Simulation summary

DFT-PBEsol run on Al2In3P3As2 in #44 finished: cell volume V = 485.1 Å³, number of formula units Z = 2